{"compound": "L12 FePd3", "method": "r²SCAN", "conventional cell volume [Å³]": 57.64, "number of formula units Z": 1, "volume per atom [Å³]": 14.41}
{"compound": "NbMoN2", "space_group": "P-3m1", "method": "PBEsol", "conventional cell volume (Z = 1) [Å³]": 40.65}
{"compound": "Li4TeSeO8", "space_group": "Amm2", "method": "PBEsol", "conventional cell volume [Å³]": 320.2, "number of atoms in the cell": 28, "volume per atom [Å³]": 11.44}
{"compound": "Ta2NbN3", "space_group": "P-6m2", "method": "PET-OMAD-S (machine-learned potential)", "conventional cell volume [Å³]": 63.88, "number of formula units Z": 1}